SbGaF6 (R-3); WC; formation energy: -2.43 eV/atom
CSi3 (R3m); PET-OMAD-S (machine-learned potential); average volume per atom: 14.5 Å³/atom
Sc5HfZn4 intermetallic (P4/mmm); r²SCAN; Fermi-level DOS projected onto Sc 3d orbitals (per eV per Sc atom): 1.09; Fermi-level DOS projected onto Hf 5d orbitals (per eV per Hf atom): 1.12; Fermi-level DOS projected onto Zn 3d orbitals (per eV per Zn atom): 0.019
GeSb4Se7 (P-3m1); r²SCANh (remark: doubtful); calculated direct band gap: 0.508 eV
Nd2Tb4O8(O2) (P2/m); r²SCAN+rVV10 (remark: 4f moments left out); magnetization M: 0.00 μ_B/atom
HoPdBi intermetallic (F-43m); HSE; undoped thermopower S at room temperature with relaxation time inversely proportional to the DOS: -247 μV K⁻¹; undoped thermopower S at 600 K with relaxation time inversely proportional to the DOS: -98 μV K⁻¹; undoped thermopower S at 900 K with relaxation time inversely proportional to the DOS: -3 μV K⁻¹
La3Pt8Ga (R3m); r²SCAN; plasma frequency: 2.98 eV; √⟨v_F²⟩: 3.24 ×10⁵ m/s; electrical resistivity times electron MFP: 19.8 ×10⁻¹⁶ Ω m²; lowest Drude plasma frequency: 2.93 eV; largest intraband plasma frequency: 3.00 eV; resistivity × MFP along the best axis: 19.1 ×10⁻¹⁶ Ω m²
α-sodium hexafluoroarsenate; r²SCAN; average volume per atom: 13.6 Å³/atom